Task: estimate the HSE06 result for sodium at an interstitial site (Na_{i}) in amorphous O0.6364Zr0.1818Al0.1818 (site-averaged) (remark: this method failed its lab check; a learned potential made the glass; the carrier often lies away from the defect).
Answer: transition level above valence band (+1/0) 4.49 eV and transition level below conduction band (+1/0) 0.79 eV

Q: What does r2SCAN give for HoFeSi (P4/nmm)?
A: The states at the Fermi level is 0.34 per eV per atom.

Task: estimate the optB88-vdW result for a neutral vacant tin site (Va_{Sn}) in Ag2SnGeTe4 (Fmm2) (32-atom host supercell, chemical potentials taken from the elemental phases) (remark: doubtful: it includes the strain energy of another functional's geometry).
Answer: formation energy 0.65 eV

Task: estimate the PBEsol+DMFT result for PdNiCu2(11-20) (R-3m) (thickness t = 3.9 Å).
Answer: largest lasting moment of a d shell in the paramagnet 0.681 μB, largest instantaneous moment of a d shell 1.018 μB and mass enhancement of the quasiparticles 2.571

Task: estimate the r2SCAN result for LaAgCu2F8 (I-4).
Answer: effective density of valence states at 300 K 1.3e+21 per cm³, distance to the next valence band of its spin 0.23 eV and distance to the valence top of the other spin 0.00 eV

Task: estimate the r2SCAN+rVV10 result for TlSe-type InGaTe2.
Answer: interband ε2 (3 eV) 24 and interband ε2 (5 eV) 8.4

Q: What does r2SCAN give for SrAg2P4O12 (P4/nbm)?
A: The isochoric specific heat at 298 K is 0.512 J/(g K).

Q: What does PBEsol give for ScAl3Si2O10 (Pnn2)?
A: The hole mass (harmonic mean over directions) is 3.232 m_e.

Q: What does MS-PBEl give for an aluminum-for-platinum substitution (Al_{Pt}) in LaPtAs (P6_3/mmc) (substitution level 1/8)?
A: The density of states within about 0.4 eV of the Fermi level is 0.486 states/eV per atom.

Task: estimate the r2SCAN result for AgBS2 (I-42d) (remark: signs depend on the cell's orientation).
Answer: piezoelectric stress coefficient (e14) 0.33 C/m² and piezoelectric stress coefficient (e36) 0.04 C/m²

Task: estimate the r2SCAN+rVV10 with HSE06 band edges result for Ge vacancy in Ge3TeSe2 (P3m1) (site 1b at 1/3 2/3 0.32, in the growth that favours it most).
Answer: formation energy with Fermi level in mid gap -0.48 eV

Task: estimate the r2SCAN result for Sr3Pd3Sn (Cmcm).
Answer: reflectance (450 nm) 45 %, reflectance (550 nm) 48 %, reflectance (633 nm) 54 % and reflectance (650 nm) 56 %